Calculated properties

cubic CoAl2 [Fm-3m, no. 225] was studied in r2SCAN, where its cell volume equals 176.3 Å³, its number of formula units Z equals 4 and its volume per atom equals 14.69 Å³.